{"compound": "cubic TiN(100) on a tetragonal AgInTe2(110) substrate, coincidence cell 3", "method": "r2SCAN+rVV10", "shortest interfacial contact distance [Å]": 2.83, "interfacial dipole [eV]": -2.09}
{"compound": "WVRbO6", "space_group": "P312", "method": "r2SCAN shifted to the HSE06 gap", "direct absorption onset at α = 1 μm⁻¹ [eV]": 3.38, "calculated offset of the absorption onset above the band gap [eV]": 0.27, "direct absorption onset at α = 10 μm⁻¹ [eV]": 3.94, "linear absorption coefficient (direct transitions, 589 nm) [per μm]": 0.00, "ideal PCE at 0.5 μm absorber thickness (direct transitions only) [%]": 1.6}